Calculated properties

[r2SCAN with HSE06 band edges] Li8TaNb7O24 in R3, Ta vacancy (remark: further charges may be stable): zero-phonon line for hole capture in charge state -1 = 2.58 eV, dFC (hole capture, initial charge state -1) = 1.84 eV
[r2SCAN with HSE06 band edges] t-zirconia, Ti in an interstitial position (remark: further charges may be stable): zero-phonon line for hole capture in charge state +2 = 3.32 eV, dFC (hole capture, initial charge state +2) = 0.94 eV, mean phonon energy Eph for capture of a hole by the +2 charge state = 62 meV, Huang–Rhys factor (lower bound) for hole capture in the +2 charge state = 15.1, emission maximum assuming radiative hole capture by a center of charge +2 = 2.38 eV
[r2SCAN+rVV10 with HSE06 band edges] orthorhombic GeS2 in Fdd2, S vacancy, site 16b at 0.06 0.37 0.82: zero-phonon line for hole capture in charge state -1 = 2.43 eV, dFC (hole capture, initial charge state -1) = 0.61 eV, mean phonon energy Eph for capture of a hole by the -1 charge state = 29 meV, classical NMP hole-capture barrier (initial charge state -1) = 1.36 eV, emission maximum assuming radiative hole capture by a center of charge -1 = 1.82 eV, emission linewidth at 300 K for hole capture by the -1 charge state = 0.44 eV
[r2SCAN+rVV10 with HSE06 band edges] 2H-tin disulfide, substitutional Ga on the Sn site: no-phonon line energy for electron trapping by the defect in charge state 0 = 1.53 eV, relaxation energy for electron capture in charge state 0 = 0.53 eV, average phonon energy ⟨ħω⟩ for electron trapping at a defect of charge 0 = 24 meV, lower limit on the Huang–Rhys factor for electron capture by a center of charge 0 = 21.8, classical electron capture barrier for charge state 0 = 0.47 eV, PL band maximum ħω_max for radiative capture of a CBM electron in charge state 0 = 0.99 eV
[r2SCAN with HSE06 band edges] La3Mo4O16F in P-1, Nb on Mo's site, site 2i at 0.31 0.09 0.01 (remark: further charges may be stable): no-phonon line energy for electron trapping by the defect in charge state 0 = 3.82 eV, relaxation energy for electron capture in charge state 0 = 1.36 eV, average phonon energy ⟨ħω⟩ for electron trapping at a defect of charge 0 = 52 meV, lower limit on the Huang–Rhys factor for electron capture by a center of charge 0 = 26.0, classical electron capture barrier for charge state 0 = 1.12 eV, PL band maximum ħω_max for radiative capture of a CBM electron in charge state 0 = 2.46 eV
[r2SCAN+rVV10 with HSE06 band edges] orthorhombic Ba2CaBi2 in Cmc21, substitutional Co on the Ca site: zero-phonon line for hole capture in charge state -1 = 0.81 eV, dFC (hole capture, initial charge state -1) = 0.21 eV, mean phonon energy Eph for capture of a hole by the -1 charge state = 12 meV, Huang–Rhys factor (lower bound) for hole capture in the -1 charge state = 16.7, classical NMP hole-capture barrier (initial charge state -1) = 0.45 eV, emission maximum assuming radiative hole capture by a center of charge -1 = 0.61 eV
[r2SCAN with HSE06 band edges] Ga2Al2As2O9 in Pbam, Se on As's site: zero-phonon line for hole capture in charge state -1 = 2.87 eV, dFC (hole capture, initial charge state -1) = 1.52 eV, mean phonon energy Eph for capture of a hole by the -1 charge state = 41 meV, Huang–Rhys factor (lower bound) for hole capture in the -1 charge state = 37.4, classical NMP hole-capture barrier (initial charge state -1) = 0.30 eV, emission maximum assuming radiative hole capture by a center of charge -1 = 1.35 eV
[r2SCAN with HSE06 band edges] tetragonal silica in I-42d, substitutional B on the Si site (remark: further charges may be stable): no-phonon line energy for electron trapping by the defect in charge state 0 = 4.33 eV, relaxation energy for electron capture in charge state 0 = 1.51 eV, average phonon energy ⟨ħω⟩ for electron trapping at a defect of charge 0 = 102 meV, classical electron capture barrier for charge state 0 = 1.31 eV, PL band maximum ħω_max for radiative capture of a CBM electron in charge state 0 = 2.81 eV, luminescence band width at 300 K for capture of an electron by the defect with charge 0 = 0.94 eV
[r2SCAN with HSE06 band edges] kappa-alumina, substitutional Mg on the Al site, Wyckoff site 4a, x = 0.18, y = 0.66, z = 0.01 (remark: further charges may be stable): no-phonon line energy for electron trapping by the defect in charge state 0 = 5.05 eV, relaxation energy for electron capture in charge state 0 = 1.45 eV, average phonon energy ⟨ħω⟩ for electron trapping at a defect of charge 0 = 75 meV, lower limit on the Huang–Rhys factor for electron capture by a center of charge 0 = 19.4, classical electron capture barrier for charge state 0 = 2.23 eV, PL band maximum ħω_max for radiative capture of a CBM electron in charge state 0 = 3.60 eV
[r2SCAN with HSE06 band edges] orthorhombic hafnium oxide in Pca21, B in an interstitial position (remark: further charges may be stable): zero-phonon line for hole capture in charge state +1 = 3.96 eV
[r2SCAN with HSE06 band edges] orthorhombic ordered Ba0.5Ca0.5O in Pnma, vacant Ba site (remark: further charges may be stable): no-phonon line energy for electron trapping by the defect in charge state -1 = 3.24 eV, relaxation energy for electron capture in charge state -1 = 0.86 eV, average phonon energy ⟨ħω⟩ for electron trapping at a defect of charge -1 = 43 meV, lower limit on the Huang–Rhys factor for electron capture by a center of charge -1 = 20.2, classical electron capture barrier for charge state -1 = 1.63 eV, PL band maximum ħω_max for radiative capture of a CBM electron in charge state -1 = 2.38 eV
[r2SCAN with HSE06 band edges] tetragonal yttrium thiophosphate in I41/acd, substitutional F on the S site, on the 32g position, fractional coordinates 0.09, 0.11, 0.0: no-phonon line energy for electron trapping by the defect in charge state 0 = 1.69 eV, relaxation energy for electron capture in charge state 0 = 0.88 eV, average phonon energy ⟨ħω⟩ for electron trapping at a defect of charge 0 = 39 meV, lower limit on the Huang–Rhys factor for electron capture by a center of charge 0 = 22.8, classical electron capture barrier for charge state 0 = 0.18 eV, PL band maximum ħω_max for radiative capture of a CBM electron in charge state 0 = 0.81 eV
[DD-RSH-CAM] wurtzite cadmium selenide, Se-on-Cd antisite defect (remark: further charges may be stable): no-phonon line energy for electron trapping by the defect in charge state +1 = 1.38 eV, relaxation energy for electron capture in charge state +1 = 0.61 eV, average phonon energy ⟨ħω⟩ for electron trapping at a defect of charge +1 = 20 meV, lower limit on the Huang–Rhys factor for electron capture by a center of charge +1 = 29.8, classical electron capture barrier for charge state +1 = 0.25 eV, PL band maximum ħω_max for radiative capture of a CBM electron in charge state +1 = 0.78 eV
[r2SCAN with HSE06 band edges] K3Zn2F7 in I4/mmm, S on F's site, site 4e at 0 0 0.31 (remark: further charges may be stable): zero-phonon line for hole capture in charge state -1 = 3.36 eV
[r2SCAN with HSE06 band edges] Sc3InS6 in R3, Sn on In's site: zero-phonon line for hole capture in charge state 0 = 1.59 eV, dFC (hole capture, initial charge state 0) = 0.36 eV, mean phonon energy Eph for capture of a hole by the 0 charge state = 36 meV, Huang–Rhys factor (lower bound) for hole capture in the 0 charge state = 10.1, classical NMP hole-capture barrier (initial charge state 0) = 1.06 eV, emission maximum assuming radiative hole capture by a center of charge 0 = 1.23 eV
[r2SCAN with HSE06 band edges] CaFe2O4-type strontium yttrium oxide, substitutional Zr on the Y site, on the 4c site with fractional coordinates (0.08, 0.25, 0.89) (remark: further charges may be stable): zero-phonon line for hole capture in charge state 0 = 4.78 eV, dFC (hole capture, initial charge state 0) = 1.02 eV, mean phonon energy Eph for capture of a hole by the 0 charge state = 63 meV, Huang–Rhys factor (lower bound) for hole capture in the 0 charge state = 16.0, classical NMP hole-capture barrier (initial charge state 0) = 3.48 eV, emission maximum assuming radiative hole capture by a center of charge 0 = 3.76 eV
[r2SCAN+rVV10 with HSE06 band edges] monoclinic Sr2ZnBiP in P21/m, substitutional O on the Bi site: zero-phonon line for hole capture in charge state -2 = 0.54 eV, dFC (hole capture, initial charge state -2) = 0.31 eV, mean phonon energy Eph for capture of a hole by the -2 charge state = 24 meV, Huang–Rhys factor (lower bound) for hole capture in the -2 charge state = 12.8, classical NMP hole-capture barrier (initial charge state -2) = 0.04 eV
[r2SCAN with HSE06 band edges] trigonal SrGeTeO6 in P312, substitutional Al on the Ge site (remark: further charges may be stable): no-phonon line energy for electron trapping by the defect in charge state 0 = 3.23 eV, relaxation energy for electron capture in charge state 0 = 1.67 eV, average phonon energy ⟨ħω⟩ for electron trapping at a defect of charge 0 = 67 meV, lower limit on the Huang–Rhys factor for electron capture by a center of charge 0 = 24.9, classical electron capture barrier for charge state 0 = 0.37 eV, PL band maximum ħω_max for radiative capture of a CBM electron in charge state 0 = 1.57 eV
[r2SCAN with HSE06 band edges] wollastonite (calcium metasilicate) in P-1, vacant O site, atomic position 2i: 0.24, 0.63, 0.52: zero-phonon line for hole capture in charge state +1 = 3.59 eV, classical NMP hole-capture barrier (initial charge state +1) = 0.00 eV
[DD-RSH-CAM] 2H-MoS2 in P63/mmc, Bi on S's site: no-phonon line energy for electron trapping by the defect in charge state 0 = 1.21 eV, relaxation energy for electron capture in charge state 0 = 0.08 eV, PL band maximum ħω_max for radiative capture of a CBM electron in charge state 0 = 1.13 eV, luminescence band width at 300 K for capture of an electron by the defect with charge 0 = 0.15 eV
[r2SCAN+rVV10 with HSE06 band edges] tetragonal AgCu2NbSe4 in P-42m, Se interstitial: no-phonon line energy for electron trapping by the defect in charge state +1 = 1.65 eV, relaxation energy for electron capture in charge state +1 = 0.09 eV, PL band maximum ħω_max for radiative capture of a CBM electron in charge state +1 = 1.57 eV, luminescence band width at 300 K for capture of an electron by the defect with charge +1 = 0.16 eV
[r2SCAN with HSE06 band edges] trigonal Sr2Zn2O2SeS in P3m1, vacant Se site: zero-phonon line for hole capture in charge state +1 = 1.77 eV, dFC (hole capture, initial charge state +1) = 1.07 eV, mean phonon energy Eph for capture of a hole by the +1 charge state = 25 meV, Huang–Rhys factor (lower bound) for hole capture in the +1 charge state = 42.2, classical NMP hole-capture barrier (initial charge state +1) = 0.12 eV, emission maximum assuming radiative hole capture by a center of charge +1 = 0.70 eV
[r2SCAN+rVV10 with HSE06 band edges] cubic RbPaS3 in Pm-3m, substitutional Ni on the Pa site: no-phonon line energy for electron trapping by the defect in charge state -2 = 1.96 eV, relaxation energy for electron capture in charge state -2 = 0.29 eV, PL band maximum ħω_max for radiative capture of a CBM electron in charge state -2 = 1.67 eV, luminescence band width at 300 K for capture of an electron by the defect with charge -2 = 0.29 eV
[r2SCAN with HSE06 band edges] tetragonal PZT 50/50 in P4mm, Pb-on-Zr antisite defect: zero-phonon line for hole capture in charge state -2 = 1.77 eV, dFC (hole capture, initial charge state -2) = 0.89 eV, mean phonon energy Eph for capture of a hole by the -2 charge state = 61 meV, Huang–Rhys factor (lower bound) for hole capture in the -2 charge state = 14.6, classical NMP hole-capture barrier (initial charge state -2) = 0.22 eV, emission maximum assuming radiative hole capture by a center of charge -2 = 0.89 eV
[r2SCAN+rVV10 with HSE06 band edges] triclinic C10H12CdN4O4 in P-1, vacant N site, atomic position 2i: 0.23, 0.12, 0.24: zero-phonon line for hole capture in charge state -1 = 2.51 eV, dFC (hole capture, initial charge state -1) = 0.74 eV, mean phonon energy Eph for capture of a hole by the -1 charge state = 85 meV, classical NMP hole-capture barrier (initial charge state -1) = 1.07 eV, emission maximum assuming radiative hole capture by a center of charge -1 = 1.78 eV, emission linewidth at 300 K for hole capture by the -1 charge state = 0.61 eV
[r2SCAN with HSE06 band edges] GaF3 in R-3c, Si on Ga's site (remark: further charges may be stable): zero-phonon line for hole capture in charge state 0 = 7.02 eV, dFC (hole capture, initial charge state 0) = 2.10 eV, mean phonon energy Eph for capture of a hole by the 0 charge state = 60 meV, Huang–Rhys factor (lower bound) for hole capture in the 0 charge state = 34.7, classical NMP hole-capture barrier (initial charge state 0) = 2.89 eV, emission maximum assuming radiative hole capture by a center of charge 0 = 4.92 eV
[r2SCAN with HSE06 band edges] SrZr(PO4)2 in P-1, Zr on Sr's site (remark: further charges may be stable): zero-phonon line for hole capture in charge state +1 = 4.19 eV, dFC (hole capture, initial charge state +1) = 1.22 eV, mean phonon energy Eph for capture of a hole by the +1 charge state = 78 meV, Huang–Rhys factor (lower bound) for hole capture in the +1 charge state = 15.7, classical NMP hole-capture barrier (initial charge state +1) = 1.80 eV, emission maximum assuming radiative hole capture by a center of charge +1 = 2.97 eV
[r2SCAN with HSE06 band edges] scheelite-type barium tungstate, vacant O site (remark: further charges may be stable): zero-phonon line for hole capture in charge state 0 = 3.40 eV, dFC (hole capture, initial charge state 0) = 1.02 eV, mean phonon energy Eph for capture of a hole by the 0 charge state = 39 meV, classical NMP hole-capture barrier (initial charge state 0) = 1.39 eV, emission maximum assuming radiative hole capture by a center of charge 0 = 2.38 eV, emission linewidth at 300 K for hole capture by the 0 charge state = 0.59 eV
[r2SCAN with HSE06 band edges] Mg3TeO6 in R-3, interstitial Mg (remark: further charges may be stable): zero-phonon line for hole capture in charge state +1 = 4.16 eV, dFC (hole capture, initial charge state +1) = 1.45 eV, mean phonon energy Eph for capture of a hole by the +1 charge state = 73 meV, Huang–Rhys factor (lower bound) for hole capture in the +1 charge state = 19.9, classical NMP hole-capture barrier (initial charge state +1) = 1.26 eV, emission maximum assuming radiative hole capture by a center of charge +1 = 2.71 eV
[r2SCAN with HSE06 band edges] orthorhombic Li2PdO2 in Immm, substitutional Tm on the Pd site (remark: further charges may be stable): zero-phonon line for hole capture in charge state 0 = 2.11 eV, dFC (hole capture, initial charge state 0) = 0.82 eV, mean phonon energy Eph for capture of a hole by the 0 charge state = 61 meV, classical NMP hole-capture barrier (initial charge state 0) = 0.51 eV, emission maximum assuming radiative hole capture by a center of charge 0 = 1.29 eV, emission linewidth at 300 K for hole capture by the 0 charge state = 0.58 eV
[DD-RSH-CAM] rhombohedral indium gallium zinc oxide in R3m, substitutional Bi on the Ga site (remark: further charges may be stable): no-phonon line energy for electron trapping by the defect in charge state +2 = 2.36 eV, relaxation energy for electron capture in charge state +2 = 1.05 eV, average phonon energy ⟨ħω⟩ for electron trapping at a defect of charge +2 = 78 meV, lower limit on the Huang–Rhys factor for electron capture by a center of charge +2 = 13.5, classical electron capture barrier for charge state +2 = 0.41 eV, PL band maximum ħω_max for radiative capture of a CBM electron in charge state +2 = 1.31 eV
[r2SCAN with HSE06 band edges] gamma-tin nitride, vacant N site: no-phonon line energy for electron trapping by the defect in charge state +2 = 0.89 eV, average phonon energy ⟨ħω⟩ for electron trapping at a defect of charge +2 = 41 meV, classical electron capture barrier for charge state +2 = 0.11 eV